Simulation summary

Compound & Symmetry & System & Theory & Remark & Result \\
\hline
Ba2CuO2F2 & I4/mmm & neutral vacancy on the O sublattice (V_O), 35 atoms/cell & GGA-PBEsol & - & density of electronic states g(E) within roughly 0.4 eV on either side of the Fermi level 0.097 states/eV per atom \\
ordered NaGaS1.5Se0.5 & P3m1 & P = 3 GPa & DFT-LDA & - & V/N 21.0 A^3/atom \\
Li6MnS4 & P42/nmc & - & r²SCAN & - & electron effective mass for density of states calculations 1.0 mₑ; Nc at 300 K 2.5e+19 per cm³; separation between the lowest conduction band and the next one of the same spin 0.05 eV; hole eff. mass 6.6 mₑ; density of states effective mass of holes 8.7 mₑ; effective density of states in the valence band at 300 K 6.4e+20 per cm³ \\
G-phase Nb6Co16Ge7 & - & - & r²SCAN & - & elastic shear modulus 111 GPa; Young's modulus 283 GPa \\
BaPd2Se4 & P21/m & - & r²SCAN+SOC & The undoped crystal's own electrons and holes change the coefficient by 10 μV/K or more up to 10¹⁸ per cm³ at 600 K and up to 10¹⁹ at 900 K, and the second set's often at heavier doping and lower temperature too. Those values, of which some even have their sign reversed, hang on the gap, and on giving electrons and holes the same relaxation time. r2SCAN usually makes a gap too narrow. HSE06 gives these bands a gap of 1.09 eV & thermopower S (undoped, T = 600 K) -296 uV/K; thermopower S (undoped, T = 900 K) -247 uV/K \\
Ca2RuSbO6 & P21/c & - & r²SCAN & - & mh at 2° to [001] 7.6 mₑ; mh* (∥ b) 8.1 mₑ \\
Sr3AlSb3 & Cmce & at 300 K & r²SCAN+rVV10 & - & 50% thermal conductivity accumulation frequency at 100 nm grain size 39 cm-1; 90% thermal conductivity accumulation frequency at 100 nm grain size 93 cm-1 \\
Na3SeO4H & P-43m & - & HSE06+BSE & - & lowest direct exciton binding energy 0.971 eV; first bright exciton energy EX 3.236 eV; index of refraction at 589 nm (excitons included) 1.903 \\